Simulation summary

Magnesium substituting for copper (MgCu) in Ag1 Cu3 O2 in R-3m (growth conditions most conducive to defect formation) was studied in r²SCAN with HSE06 band edges (remark: further charges may be stable), where its formation energy with the Fermi level at midgap equals 2.51 eV.
Within r²SCAN+rVV10, Cl6 Cu1 K1 Sc1 in C2 is found to have a conduction-band effective mass of 8.70 m_0.
Within r²SCAN+rVV10, K2 S6 Sb2 Ti1 in C2/m is found to have a m_h* along b of 0.14 m_0, a hole effective mass along the a axis of 0.26 m_0 and a hole effective mass perpendicular to the ab plane of 6.9 m_0.
Within r²SCAN+rVV10, amorphous Si₅₁.₂N₄₈.₈ (at.%, ρ = 3.1 g/cm³) (remark: a learned potential made the glass; this method failed its lab check; its conductivities tend to be low) is found to have an Allen–Feldman thermal conductivity κ_AF at T = 100 K of 0.499 W/(m·K), an Allen–Feldman thermal conductivity κ_AF at T = 150 K of 0.797 W/(m·K), an Allen–Feldman thermal conductivity κ_AF at T = 200 K of 1.02 W/(m·K), an Allen–Feldman thermal conductivity κ_AF at T = 250 K of 1.17 W/(m·K), an Allen–Feldman thermal conductivity κ_AF at T = 400 K of 1.43 W/(m·K) and an Allen–Feldman thermal conductivity κ_AF at T = 500 K of 1.51 W/(m·K).
Within DFT (r2SCAN), Al1 Ca1 in Pmmn is found to have a Drude plasma frequency of 2.11 eV, a square root of the mean-square Fermi velocity of 3.10 ×10⁵ m/s, a bulk resistivity × electron mean free path of 36.9 ×10⁻¹⁶ Ω m², a minimum plasma energy ħω_p of 1.65 eV, a maximum plasma energy ħω_p of 2.35 eV and a product of resistivity and electron mean free path along the most favourable axis of 30.8 ×10⁻¹⁶ Ω m².
Ga2 Mg1 Sr1 Zn1 in I-4m2 was studied in hybrid DFT (HSE06), where its mean atomic volume equals 22 Å³/atom.
Within r²SCAN+rVV10, Ba1 Cu1 Li1 S4 Sn1 in I-4 is found to have a mean atomic volume of 23 Å³/atom.
Within HSE06+D3, Br2 Hf1 S2 in C2/m (+1.5% isotropic strain within the (001) plane) is found to have a lattice parameter a of 6.795 Å, a cell length b of 12.13 Å, a unit cell dimension c of 7.098 Å, a ρ of 4.894 g/cm³, an average nearest-neighbor distance of 2.413 Å and a min. S–1NN distance of 2.047 Å.
Sr6AgAu5 in Cmmm was studied in DFT (r2SCAN), where its energy width ΔE of the hyperbolic window equals 0.00 eV and its interband ε_2 averaged over 800–2500 nm equals 4.8.
Within DFT (r2SCAN), Au1 Zn2 Zr2 in C2/m is found to have a Zr 4d electron count per atom (filled states) of 3.3, a centre of gravity of the occupied Zr 4d states with respect to the Fermi energy of -1.71 eV, an Au 5d electron count per atom (filled states) of 9.6, a centre of gravity of the occupied Au 5d states with respect to the Fermi energy of -5.17 eV, a Zn 3d electron count per atom (filled states) of 9.9 and a centre of gravity of the occupied Zn 3d states with respect to the Fermi energy of -7.33 eV.
Within r²SCAN+rVV10 shifted to the HSE06 gap, Gd1 K1 Se1 Te1 in R3m is found to have an ordinary refractive index at 589 nm of 2.81 and a refractive index along the c axis at 589 nm of 2.50.
Within PET-OMAD-S (machine-learned potential), Hf1 P2 Ta3 in I4mm is found to have a mean atomic volume of 16 Å³/atom.
Within r²SCAN+rVV10, Br2 Ce1 H1 in R3m is found to have an E_exf per unit area of 13.0 meV/Å², an exfoliation energy of 46 meV atom⁻¹, an IE (monolayer) of 5.21 eV, a monolayer electron affinity χ of 4.25 eV and a layer thickness z_max − z_min from atomic coordinates of 3.89 Å.
Within DFT (r2SCAN), La4 Sc1 in I4/mmm is found to have an energy width ΔE of the hyperbolic window of 0.00 eV and an interband ε_2 averaged over 800–2500 nm of 44.
cubic CaO(100) on top of tetragonal CaWO₄(001) was studied in r²SCAN+rVV10, where its ideal work of separation equals 0.516 J/m², its shortest interfacial contact distance equals 2.33 Å and its interfacial dipole shift equals -1.39 eV.
Sc2Se3 in R-3m was studied in r²SCAN+rVV10, where its conduction-band effective mass equals 0.71 m_0.
A (0001)-oriented slab of Mn1 Ni9 Pt2 (slab thickness ca. 12 Å, Miller indices {111} in the underlying cubic lattice, Pd substitution at the outermost Ni positions) was studied in DFT (r2SCAN) (remark: doubtful), where its density of states N(E) averaged over approximately E_F ± 0.2 eV equals 0.891 states/eV per atom.
Cl2 F2 In2 Zn1 in C2/m was studied in r²SCAN+rVV10, where its Cl 3p electron count per atom (filled states) equals 5.6, its occupied Cl 3p band center relative to the valence band maximum equals -3.65 eV, its F 2p electron count per atom (filled states) equals 5.6 and its occupied F 2p band center relative to the valence band maximum equals -5.52 eV.
Within GW (G0W0 from r²SCAN), Cu1 La1 S1 Se2 Sr1 in Cmcm is found to have a quasiparticle residue at the top of the valence band of 0.73 and a quasiparticle weight at the conduction band minimum of 0.79.
Within r²SCAN+rVV10, F-43m TiCoSb(110) on I-42d SiO2(100) is found to have a shortest interfacial contact distance of 1.88 Å.
Within HSE06 + spin-orbit coupling, n-type carriers in Mg1 O3 Pt1 in R3c is found to have a Seebeck coefficient (1e+18 cm⁻³ doping, 600 K) of -773 uV/K, a Seebeck coefficient (1e+19 cm⁻³ doping, 600 K) of -575 uV/K, a Seebeck coefficient (1e+20 cm⁻³ doping, 600 K) of -378 uV/K and a Seebeck coefficient (1e+21 cm⁻³ doping, 600 K) of -188 uV/K.
Within hybrid DFT (HSE06), a lithium–sulfur defect pair (Liᵢ–S_{O}) in α-quartz SiO₂ in P3₂21 (remark: the host may rearrange around S_O–Li_i(-1)) is found to have a magnetic moment (q = -1) of 0 μ_B.
Hg1 N6 in P2₁/c was studied in rev-vdW-DF2, where its mean atomic volume equals 17 Å³/atom.
NiPd2Pt in P4/mmm was studied in DFT (r2SCAN), where its unscreened Drude ħω_p equals 6.42 eV, its minimum Drude plasma frequency over polarization directions equals 5.58 eV, its Q_LSP (−ε′/ε″) at 633 nm equals 0.98, its absorptance averaged over the solar spectrum in the opaque limit equals 24 %, its luminous transmittance of a 10 nm thick film equals 23 % and its energy width ΔE of the hyperbolic window equals 0.00 eV.
Ca2MnPtO6 in C2/m was studied in hybrid DFT (HSE06), where its computed energy band gap equals 1.5 eV.
Within DFT (r2SCAN), CaBiO3 in Pnma is found to have a ρ × λ (worst axis) of 504 ×10⁻¹⁶ Ω m².
The (11-22) face of N1 O1 Ti6 in P-31c was studied in DFT (r2SCAN), where its vacuum work function equals 4.0 eV.
Within r²SCAN+U shifted to the HSE06 gap, Co3 F11 Li4 O1 in P1 is found to have a direct absorption onset at α = 1 μm⁻¹ of 3.36 eV, a computed offset of the absorption onset above the band gap of 0.01 eV, a direct absorption onset at α = 10 μm⁻¹ of 3.61 eV, a direct absorption coefficient at 589 nm of 0.00 per μm and an ideal PCE at 0.5 μm absorber thickness (direct transitions only) of 1.8 %.
Within DFT (r2SCAN), Cu1 S7 Sn1 Tb3 in P6₃ (evaluated at temperature T = 600 K) is found to have a frequency ω at which the normalized cumulative κ_L reaches 50% of 33 cm^-1 and a frequency ω at which the normalized cumulative κ_L reaches 90% of 85 cm^-1.
La2AuGe3 in Imm2 was studied in DFT (r2SCAN), where its imaginary part of the dielectric constant due to interband transitions at 3 eV equals 13 and its imaginary part of the dielectric constant due to interband transitions at 5 eV equals 8.3.
Within HISS, hP12-WB₂ is found to have a softest optical mode frequency at q = 0 (negative if unstable) of 97.82 cm^-1.
Within DFT (r2SCAN), Ag1 Al4 Pt3 Y2 in P-4m2 is found to have a reflectivity at 450 nm of 52 %, a reflectivity at 550 nm of 60 %, a reflectivity at 633 nm of 64 % and a reflectivity at 650 nm of 65 %.